Calculated properties

Zr4GeTe4 (C2/m) was studied in r²SCAN+rVV10, where its reflectivity for light of wavelength 450 nm equals 35 %, its reflectivity for light of wavelength 550 nm equals 43 %, its reflectivity for light of wavelength 633 nm equals 47 % and its reflectivity for light of wavelength 650 nm equals 47 %.